- BaInSn (P63mc): DFT-HSE06 unit cell volume 212.0 Å³, number of atoms in the cell 6
- monoclinic PtCl3I (C2/m): r2SCAN+D3(BJ) unit cell volume (Z = 4) 502.9 Å³, volume per atom 25.15 Å³
- tetragonal Nd2NiO4 (I4/mmm): SevenNet-l3i5 (machine-learned potential) (remark: not the ground state) unit cell volume (14 atoms) 184.7 Å³, volume per atom 13.19 Å³
- trigonal CdZnSSe (P3m1): DFT-PBE unit cell volume 200.6 Å³, number of formula units Z 2
- Pt: DFT-PBE unit-cell volume 62.44 Å³, number of atoms in the cell 4
- rhombohedral Sn3Ge2 (R-3m): DFT (LDA) unit cell volume (hexagonal axes, 15 atoms) 346.7 Å³, volume per atom 23.12 Å³
- triclinic HfCO4 (P-1): r2SCAN+rVV10 volume of the unit cell (72 atoms) 896.4 Å³
- hexagonal HfMoS2Te2 (P-6m2): DFT (LDA) unit cell volume (6 atoms) 131.4 Å³